Computed values

* molybdenum oxide Mo2O3 (R-3c): r2SCAN, harmonic ratio of the lowest phonon gap's upper edge to its lower (1 if there is no gap) by r2SCAN 1.15, zero-point energy by r2SCAN 75.6 meV per atom, vibrational entropy at 298 K by r2SCAN 73.5 J/(mol K)
* vanadium aluminum boride V2AlB6 (P6/mmm): r2SCAN, harmonic ratio of the lowest phonon gap's upper edge to its lower (1 if there is no gap) by r2SCAN 1.02, zero-point energy by r2SCAN 100.7 meV per atom, vibrational entropy at 298 K by r2SCAN 95.4 J/(mol K)
* intermetallic Sc3Mg2Pd3 (P63/mcm): r2SCAN, harmonic ratio of the lowest phonon gap's upper edge to its lower (1 if there is no gap) by r2SCAN 1, zero-point energy by r2SCAN 29.5 meV per atom, vibrational entropy at 298 K by r2SCAN 282.4 J/(mol K)
* Y2Pd5Au5 (C2/m): r2SCAN, harmonic ratio of the lowest phonon gap's upper edge to its lower (1 if there is no gap) by r2SCAN 1.07, zero-point energy by r2SCAN 20.6 meV per atom, vibrational entropy at 298 K by r2SCAN 514 J/(mol K)
* CdAlAsSe (R3m): r2SCAN+rVV10, harmonic ratio of the lowest phonon gap's upper edge to its lower (1 if there is no gap) by r2SCAN 1.11, zero-point energy by r2SCAN 29.7 meV per atom, vibrational entropy at 298 K by r2SCAN 156.8 J/(mol K)
* OsSi2P4 (Pc): r2SCAN, harmonic ratio of the lowest phonon gap's upper edge to its lower (1 if there is no gap) by r2SCAN 1.03, zero-point energy by r2SCAN 61.6 meV per atom, vibrational entropy at 298 K by r2SCAN 130.2 J/(mol K)
* titanium indium carbide Ti2InC (P63/mmc), element: In: r2SCAN, harmonic ratio of the lowest phonon gap's upper edge to its lower (1 if there is no gap) by r2SCAN 1.05, zero-point energy by r2SCAN 58.2 meV per atom, vibrational entropy at 298 K by r2SCAN 89.6 J/(mol K), mean frequency of In's vibrations by r2SCAN 116 cm⁻¹, mean force constant of In by r2SCAN 98 N/m, root-mean-square displacement of In along one axis at 0 K by r2SCAN 0.0371 Å
* sodium magnesium phosphide Na3MgP (P4/nmm): r2SCAN, harmonic ratio of the lowest phonon gap's upper edge to its lower (1 if there is no gap) by r2SCAN 1, zero-point energy by r2SCAN 29.1 meV per atom, vibrational entropy at 298 K by r2SCAN 183.5 J/(mol K)
* potassium bismuth indium sulfide K3Bi2InS6 (P-3m1): r2SCAN+rVV10, harmonic ratio of the lowest phonon gap's upper edge to its lower (1 if there is no gap) by r2SCAN 1, zero-point energy by r2SCAN 28.7 meV per atom, vibrational entropy at 298 K by r2SCAN 433 J/(mol K)
* barium molybdenum nitride Ba3MoN4 (Pbca): r2SCAN, harmonic ratio of the lowest phonon gap's upper edge to its lower (1 if there is no gap) by r2SCAN 1.4, zero-point energy by r2SCAN 52.1 meV per atom, vibrational entropy at 298 K by r2SCAN 232.8 J/(mol K)
* Rb2TeS4 (C2/m): r2SCAN+rVV10, harmonic ratio of the lowest phonon gap's upper edge to its lower (1 if there is no gap) by r2SCAN 1.96, zero-point energy by r2SCAN 28.8 meV per atom, vibrational entropy at 298 K by r2SCAN 275.1 J/(mol K)
* MgSnO2F2 (Pmma), element: Sn: r2SCAN, harmonic ratio of the lowest phonon gap's upper edge to its lower (1 if there is no gap) by r2SCAN 1, zero-point energy by r2SCAN 65.0 meV per atom, vibrational entropy at 298 K by r2SCAN 111.6 J/(mol K), mean frequency of Sn's vibrations by r2SCAN 219 cm⁻¹, mean force constant of Sn by r2SCAN 450 N/m
* B5AsP4 (I-4): r2SCAN+rVV10, harmonic ratio of the lowest phonon gap's upper edge to its lower (1 if there is no gap) by r2SCAN 1.29, zero-point energy by r2SCAN 98.6 meV per atom, vibrational entropy at 298 K by r2SCAN 107 J/(mol K)
* niobium germanide Nb3Ge2 (P4/mbm): r2SCAN, harmonic ratio of the lowest phonon gap's upper edge to its lower (1 if there is no gap) by r2SCAN 1, zero-point energy by r2SCAN 34.6 meV per atom, vibrational entropy at 298 K by r2SCAN 151.5 J/(mol K)
* copper beryllium telluride Cu2Be13Te14 (P3m1): r2SCAN+rVV10, harmonic ratio of the lowest phonon gap's upper edge to its lower (1 if there is no gap) by r2SCAN 1.23, zero-point energy by r2SCAN 49.3 meV per atom, vibrational entropy at 298 K by r2SCAN 812 J/(mol K)
* lithium iridium silicide LiIr2Si (Fm-3m): r2SCAN, harmonic ratio of the lowest phonon gap's upper edge to its lower (1 if there is no gap) by r2SCAN 1.76, zero-point energy by r2SCAN 52.5 meV per atom, vibrational entropy at 298 K by r2SCAN 97.2 J/(mol K)
* sodium gold arsenide Na2AuAs (Cmcm): r2SCAN, harmonic ratio of the lowest phonon gap's upper edge to its lower (1 if there is no gap) by r2SCAN 1, zero-point energy by r2SCAN 23.1 meV per atom, vibrational entropy at 298 K by r2SCAN 166.0 J/(mol K)
* indium selenide In3Se4 (R-3m): r2SCAN+rVV10, harmonic ratio of the lowest phonon gap's upper edge to its lower (1 if there is no gap) by r2SCAN 1.04, zero-point energy by r2SCAN 22.2 meV per atom, vibrational entropy at 298 K by r2SCAN 294.7 J/(mol K)
* palladium silver telluride Pd6Ag3Te (P21/m): r2SCAN, harmonic ratio of the lowest phonon gap's upper edge to its lower (1 if there is no gap) by r2SCAN 1, zero-point energy by r2SCAN 22.7 meV per atom, vibrational entropy at 298 K by r2SCAN 403 J/(mol K)
* FeGaTeO6 (P-31c): harmonic phonons (r2SCAN, with PBEsol+U's Born charges) ratio of the lowest phonon gap's upper edge to its lower (1 if there is no gap) by r2SCAN 1.04, zero-point energy by r2SCAN 73.5 meV per atom, vibrational entropy at 298 K by r2SCAN 146.7 J/(mol K), harmonic heat capacity at 298 K by r2SCAN 163.8 J/(mol K)
* Sc2SiTe (R-3m): r2SCAN+rVV10, harmonic ratio of the lowest phonon gap's upper edge to its lower (1 if there is no gap) by r2SCAN 1.08, zero-point energy by r2SCAN 35.5 meV per atom, vibrational entropy at 298 K by r2SCAN 121.6 J/(mol K)
* intermetallic SrCa2Zn2 (Cmmm): r2SCAN, harmonic ratio of the lowest phonon gap's upper edge to its lower (1 if there is no gap) by r2SCAN 1, zero-point energy by r2SCAN 20.5 meV per atom, vibrational entropy at 298 K by r2SCAN 214.0 J/(mol K)
* MgSn(BO3)2 (R-3): r2SCAN, harmonic ratio of the lowest phonon gap's upper edge to its lower (1 if there is no gap) by r2SCAN 1.33, zero-point energy by r2SCAN 103.2 meV per atom, vibrational entropy at 298 K by r2SCAN 127 J/(mol K)
* InSbS (Pnma): r2SCAN+rVV10, harmonic ratio of the lowest phonon gap's upper edge to its lower (1 if there is no gap) by r2SCAN 1.33, zero-point energy by r2SCAN 28.1 meV per atom, vibrational entropy at 298 K by r2SCAN 116.7 J/(mol K)
* Sr2ZnSi3 (Fmmm): r2SCAN, harmonic ratio of the lowest phonon gap's upper edge to its lower (1 if there is no gap) by r2SCAN 1.12, zero-point energy by r2SCAN 35.5 meV per atom, vibrational entropy at 298 K by r2SCAN 192.0 J/(mol K)
* bismuth zinc oxide Bi2ZnO6 (P42/mnm): r2SCAN, harmonic ratio of the lowest phonon gap's upper edge to its lower (1 if there is no gap) by r2SCAN 1.19, zero-point energy by r2SCAN 59.0 meV per atom, vibrational entropy at 298 K by r2SCAN 201.6 J/(mol K)
* tungsten silicide W2Si (I4/mcm): r2SCAN, harmonic ratio of the lowest phonon gap's upper edge to its lower (1 if there is no gap) by r2SCAN 1.7, zero-point energy by r2SCAN 42.9 meV per atom, vibrational entropy at 298 K by r2SCAN 85.5 J/(mol K)
* Zr2As3Se (P4mm): r2SCAN, harmonic ratio of the lowest phonon gap's upper edge to its lower (1 if there is no gap) by r2SCAN 1, zero-point energy by r2SCAN 30.3 meV per atom, vibrational entropy at 298 K by r2SCAN 195.6 J/(mol K)
* Ag2HgSe2 (P21/c): r2SCAN, harmonic ratio of the lowest phonon gap's upper edge to its lower (1 if there is no gap) by r2SCAN 1.12, zero-point energy by r2SCAN 17.7 meV per atom, vibrational entropy at 298 K by r2SCAN 256.5 J/(mol K)
* lanthanum scandium chromium telluride LaSc2CrTe6 (Cmc21): harmonic phonons (r2SCAN, with PBEsol+U's Born charges) ratio of the lowest phonon gap's upper edge to its lower (1 if there is no gap) by r2SCAN 1, zero-point energy by r2SCAN 22.8 meV per atom, vibrational entropy at 298 K by r2SCAN 418 J/(mol K), harmonic heat capacity at 298 K by r2SCAN 241 J/(mol K)
* Ca5Pd7O12 (Pmma): r2SCAN, harmonic ratio of the lowest phonon gap's upper edge to its lower (1 if there is no gap) by r2SCAN 1, zero-point energy by r2SCAN 58.2 meV per atom, vibrational entropy at 298 K by r2SCAN 502 J/(mol K)
* indium vanadium oxide InVO4 (P21): r2SCAN, harmonic ratio of the lowest phonon gap's upper edge to its lower (1 if there is no gap) by r2SCAN 1.18, zero-point energy by r2SCAN 71.8 meV per atom, vibrational entropy at 298 K by r2SCAN 107.4 J/(mol K)